First-principles data

Compound  Symmetry  Method  Result
AuFeNb2  P4/mmm, No. 123  r²SCAN  lightness in the CIE L*a*b* color space 81; CIELAB a* 0.00; colour coordinate b* 4; chroma (C*ab) 4
AuCHfZr  R3m, No. 160  r²SCAN  dNN(Hf–C) 2.25 Å; dNN(Zr–C) 2.33 Å; dNN(Hf–Au) 2.94 Å